## SrCuGe3 (I4mm)
HSE06 results
cell volume V: 201.7 Å³
number of atoms in the cell: 10
volume per atom: 20.17 Å³

## ZrNb2O5 (P21/c)
r²SCAN results
cell volume V: 724.5 Å³
number of atoms in the cell: 64
volume per atom: 11.32 Å³

## rock-salt hafnium nitride (Fm-3m)
PBE results
volume of the conventional unit cell (8 atoms): 94.08 Å³

## cubic tungsten carbide (P213)
BEEF-vdW results
unit cell volume (8 atoms): 85.61 Å³

## orthorhombic magnesium ditelluride (Pnnm)
LDA results
conventional cell volume: 173.1 Å³
number of formula units Z: 2

## monoclinic Ag3BrCl4 (Cc)
r2SCAN+rVV10 results
volume of the conventional unit cell (Z = 4): 779.5 Å³
volume per atom: 24.36 Å³

## hexagonal Pt2Ge (P63/mmc)
SCAN results
unit cell volume (Z = 2): 92.28 Å³

## tetragonal CSiGe2 (P-4m2)
PET-OMAD-S (machine-learned potential) results
cell volume (4 atoms): 65.09 Å³
volume per atom: 16.27 Å³

## Ti4MoRu3 (P4/mmm)
r²SCAN results
unit cell volume (Z = 1): 117.9 Å³

## tetragonal ZrVAs (I4/mmm)
r²SCAN results
unit cell volume: 199.7 Å³
number of atoms in the cell: 12

## hexagonal TiZn (P-6m2)
AM05 results
unit cell volume: 29.94 Å³
number of atoms in the cell: 2

## monoclinic ZnCdSb2Te4Cl2 (C2/m)
PET-MAD-S 1.6 (machine-learned potential) results
unit cell volume (20 atoms): 616.3 Å³